r2SCAN predicts that W₂Cr (Cmcm) has a single-crystal elastic constant C11 of 526 GPa, a single-crystal elastic constant C12 of 187 GPa, a single-crystal elastic constant C13 of 190 GPa, a single-crystal elastic constant C22 of 489 GPa, a single-crystal elastic constant C23 of 223 GPa and a single-crystal elastic constant C33 of 497 GPa.